Computed values

Compound, Symmetry, Method, Shear modulus [GPa], Young's modulus [GPa]
NiPdSi2, Pmc21, PBEsol, 75, 198